Formula & Space group & System & Method & Remark & Result \\
\hline
RhInGa & No. 189 & - & r²SCAN & - & plasma frequency 4.40 eV; √⟨v_F²⟩ 6.35 ×10⁵ m/s; product of electrical resistivity ρ and carrier mean free path λ 17.5 ×10⁻¹⁶ Ω m²; min. plasma freq. 3.90 eV; ωp,max 4.63 eV; figure of merit ρλ along the optimal transport axis 16.6 ×10⁻¹⁶ Ω m² \\
GeBi₂S₂Te₂ & No. 160 & two-dimensional crystal, 1 layer thick & r2SCAN+rVV10 & - & cleavage energy 0.38 J/m^2 \\
InGaAs₂ (110) covered by V₂B₃ & - & - & r²SCAN & - & specific interface energy γi 1.72 J/m^2 \\
4H-SiC & P63mc & B on C's site next to Ga on Si's site & HSE & B_C–Ga_Si(+4) can rearrange into a lower defect; B_C–Ga_Si(+4) may not be converged; at or just beyond a band edge in HSE06 & transition level ε(+4/0) measured from the VBM 0.00 eV; transition level ε(+4/0) measured down from the CBM 3.14 eV \\
Pd₂GeS₆ & No. 12 & - & GGA-PBEsol & - & conduction-band effective mass 0.71 m_0 \\
ZnGeF₆ (zinc hexafluorogermanate) & No. 163 & - & r²SCAN & - & distance to the convex hull 10 meV/atom; cohesive energy 3.97 eV atom⁻¹; mass per unit volume 4.56 g/cc \\
Ag₂MgGeS₄ & No. 31 & n-type carriers & HSE06 + spin-orbit coupling & - & highest power factor normalised by the relaxation time at 300 K 2.0 ×10¹⁰ W/(m K² s); highest power factor normalised by the relaxation time at 600 K 5.3 ×10¹⁰ W/(m K² s); highest power factor normalised by the relaxation time at 900 K 11 ×10¹⁰ W/(m K² s) \\
SmAuSn & No. 186 & - & r²SCAN & - & average net Bader charge per Sm atom 1.57 e; average net Bader charge per Au atom -1.28 e; average net Bader charge per Sn atom -0.28 e \\